Q: What does Boltzmann equation in r2SCAN+rVV10 give for monoclinic TaOI₂ in C2/m, #12 (temperature: 300)?
A: The average κ_L at 300 K (BTE, r2SCAN) is 12.67 W m⁻¹ K⁻¹, the lattice thermal conductivity along the least conductive direction at 300 K (BTE, r2SCAN) is 0.93 W m⁻¹ K⁻¹, the lattice thermal conductivity anisotropy κ_max/κ_min at 300 K (dispersion-corrected r2SCAN) is 26.6, the mean relative phonon linewidth at 300 K (dispersion-corrected r2SCAN) is 1.0 % and the fractional contribution of intermode tunnelling to κ_ph at T = 300 K from the phonon Boltzmann equation in r2SCAN is 1 %.

Task: estimate the Boltzmann equation in r2SCAN result for SrUO4 in R-3m (temperature: 300).
Answer: average κ_L at 300 K (BTE, r2SCAN) 8.39 W m⁻¹ K⁻¹ and fractional contribution of intermode tunnelling to κ_ph at T = 300 K from the phonon Boltzmann equation in r2SCAN 3 %